First-principles data

Cs2SbF7 (Fm-3m) by r²SCAN => cell volume V (Z = 4) 838.4 Å³